Calculated properties

Task: estimate the r²SCAN+D3(BJ) result for Bi2In2Se5 (P-3m1) ((0001) in-plane biaxial strain of -1.5%).
Answer: strain perpendicular to the (0001) plane 2.151 %

Task: estimate the DFT-r2SCAN result for ordered KSe0.5S0.5 (P63mc) ((0001) in-plane biaxial strain of +1.5%).
Answer: strain perpendicular to the (0001) plane -1.170 %